First-principles data

Within PBE+D3, zinc-blende germanium carbide in F-43m is found to have a volume of 12.2 Å³ per atom.